crystal  symmetry  functional  result
orthorhombic Ag₇Al₃ intermetallic  Pmm2, orthorhombic  r2SCAN meta-GGA  unit cell volume (10 atoms) 167.8 Å³
hexagonal molybdenum arsenide (MoAs)  P6₃/mmc, hexagonal  DFT-LDA  unit cell volume 62.11 Å³; number of formula units Z 2
FeSi  Pm-3m  MACE-MPA-0 (machine-learned potential)  unit cell volume 20.34 Å³; number of formula units Z 1; volume per atom 10.17 Å³
GdAg8CuHg14Ga8S32  P-4  r2SCAN meta-GGA  unit cell volume (Z = 1) 1508 Å³
α-CsPbBr₃  -  r²SCAN+D3(BJ)  unit cell volume 204.9 Å³; number of formula units Z 1
tetragonal TiFeCo₂ intermetallic  P4/mmm, tetragonal  r2SCAN meta-GGA  unit cell volume (Z = 1) 49.24 Å³
rhombohedral BaNi₂(AsO₄)₂  R-3, rhombohedral  r2SCAN meta-GGA  unit cell volume (hexagonal axes, 39 atoms) 502.7 Å³; volume per atom 12.89 Å³
trigonal Cd₃Hg₃Be₅ZnS₁₂  P31m, trigonal  PET-OMat-S+D3(BJ) (machine-learned potential)  unit cell volume 473.1 Å³; number of atoms in the cell 24; volume per atom 19.71 Å³
beta-MoO3  P21/c  r2SCAN meta-GGA  unit cell volume 211.2 Å³; number of atoms in the cell 16; volume per atom 13.20 Å³
tetragonal Mg₂ScPt₃ intermetallic  P4/mmm, tetragonal  vdW-DF-cx  unit cell volume 96.98 Å³; number of atoms in the cell 6
trigonal ruthenium arsenide (Ru₃As₂)  P-3m1, trigonal  PET-OMAD-S (machine-learned potential)  unit cell volume (Z = 1) 74.99 Å³
CsPb7  R-3m  r2SCAN meta-GGA  unit cell volume (hexagonal axes, 48 atoms) 1793 Å³